crystal	symmetry	method	remark	magnetic moment [μB/formula unit]
Nb4Co2K2O13	C2/m	PBE+U	another spin order may be lower	6.01
Y3O2NS	P6_3/mmc	HSE06 hybrid DFT	-	0.00